{"compound": "Cu₃AsSe₄", "space_group": "P4̄3m", "system": "under uniaxial strain of -2% in the [001] direction", "method": "vdW-DF-C09", "density of states within about 0.2 eV of the Fermi level [states/eV per atom]": 0.490, "energy relative to the unstrained cell [meV/atom]": 0.762, "uniaxial stress, positive in tension [GPa]": -0.550}
{"compound": "ZrTeSeS", "space_group": "P2₁/m", "method": "r2SCAN+rVV10", "absorption of a small sphere in water (400 to 700 nm) [μm²/μm³]": 8.8, "absorption of a small sphere in water (700 to 1350 nm) [μm²/μm³]": 1.7}
{"compound": "CaIn₆Sn", "space_group": "P4/mmm", "method": "DFT-r2SCAN", "mean Bader charge (Ca) [e]": 1.32, "mean Bader charge (In) [e]": -0.20, "mean Bader charge (Sn) [e]": -0.12}
{"compound": "junction between SiGe (Ge content 3.125%) and SiGe (Ge content 62.5%), pseudomorphic on Si₀.₇₅Ge₀.₂₅(001)", "method": "HSE06+SOC", "electron barrier from the first layer into the second [eV]": 0.363, "hole barrier from the first layer into the second [eV]": -0.519, "calculated first layer's gap [eV]": 0.970, "calculated second layer's gap [eV]": 0.814}
{"compound": "RhPb", "space_group": "P6/mmm", "method": "r2SCAN+rVV10", "bulk modulus [GPa]": 132}
{"compound": "Li₂AuSn₂", "space_group": "I4₁/amd", "method": "DFT-r2SCAN", "remark": "metallic, and in good metals electrons carry most of the heat", "bulk over shear modulus": 2.26, "longitudinal sound speed [km/s]": 3.49, "transverse sound speed [km/s]": 1.84, "mean sound speed [km/s]": 2.05, "Debye temperature [K]": 223, "minimum lattice thermal conductivity [W/(m K)]": 0.53}
{"compound": "Ag₃In₂SbSe₆", "space_group": "P3̄m1", "method": "DFT-r2SCAN", "resistivity times mean free path along worst axis [×10⁻¹⁶ Ω m²]": 361}
{"compound": "Pb₂YSbO₆", "space_group": "C2/c", "method": "DFT-r2SCAN", "shear modulus [GPa]": 57.5, "Young's modulus [GPa]": 148, "Poisson ratio": 0.29, "density [g/cm³]": 8.28, "hydrostatic bulk modulus [GPa]": 114, "universal anisotropy index": 0.44}
{"compound": "NiCoCm₂O₆", "space_group": "R3̄", "method": "r2SCAN+U", "volume [Å³/atom]": 11.1}
{"compound": "ZrPt₃", "space_group": "P6₃/mmc", "method": "DFT-r2SCAN", "unscreened plasma energy of free electrons [eV]": 2.39, "least unscreened plasma energy over polarisations [eV]": 2.18, "lowest plasmon [eV]": 12.96, "sunlight absorbed by an opaque piece [%]": 44, "daylight through a 10 nm film [%]": 16, "width of hyperbolic range [eV]": 0.00}
{"compound": "AuBS₂", "space_group": "C2/c", "method": "r2SCAN+rVV10", "calculated layer band gap [eV]": 2.08, "calculated layer least direct gap [eV]": 2.54, "calculated layer band gap with spin-orbit coupling [eV]": 2.00}
{"compound": "BaMg₂BiSb", "space_group": "P3m1", "method": "r2SCAN+rVV10", "vibrational free energy (50 K) [meV/atom]": 24, "vibrational free energy (100 K) [meV/atom]": 18, "vibrational free energy (200 K) [meV/atom]": -8, "vibrational free energy (298 K) [meV/atom]": -44, "vibrational free energy (600 K) [meV/atom]": -200, "vibrational free energy (1000 K) [meV/atom]": -467}
{"compound": "Zr₃Ir₃GaSi₂", "space_group": "P6̄2m", "method": "DFT-PBEsol", "bulk modulus [GPa]": 214}
{"compound": "Ba₂Sr₂Ag", "space_group": "P4/mmm", "method": "DFT-PBEsol", "energy of formation [eV/atom]": -0.07}
{"compound": "BaAg9Zn3", "space_group": "C2/m", "method": "DFT-r2SCAN", "permittivity at 633 nm (ε1)": -18, "permittivity at 633 nm (ε2)": 11}
{"compound": "La3CoRu", "space_group": "P21/m", "method": "DFT-r2SCAN", "mean field temperature [K]": 833, "Curie Weiss temperature [K]": 819}